{"compound": "tetragonal KBC₄N₄", "space_group": "I4₁/a, no. 88", "method": "r²SCAN+rVV10", "average volume per atom [Å^3/atom]": 16.5}